CaBi2ZrO6 (R3), holes
functional: r2SCAN + spin-orbit coupling
remark: The holes are so heavy that they may hop rather than move in bands, which the calculation assumes
S at carrier concentration 1e+18 cm⁻³ and T = 300 K: 780 μV K⁻¹
S at carrier concentration 1e+19 cm⁻³ and T = 300 K: 581 μV K⁻¹
S at carrier concentration 1e+20 cm⁻³ and T = 300 K: 384 μV K⁻¹
S at carrier concentration 1e+21 cm⁻³ and T = 300 K: 188 μV K⁻¹

tetragonal Mo3B2(100)/tetragonal MgSiAs2(101) interface
functional: r2SCAN+rVV10
shortest interatomic distance across the interface: 2.09 Å
interfacial dipole shift: -0.50 eV